Calculated properties

RPBE predicts that orthorhombic RuSi₂ (No. 64) (remark: +2.94 eV on another face) has a carbon adsorption energy calculated with the RPBE functional of 3.33 eV. RPBE gives the orthorhombic Mn₃FeGe₂(010) surface (No. 38) (slab: large) a carbon adsorption energy calculated with the RPBE functional of 2.33 eV, an oxygen adsorption energy calculated with the RPBE functional of -0.55 eV and a ΔE_C* − ΔE_O* (RPBE) of 2.88 eV.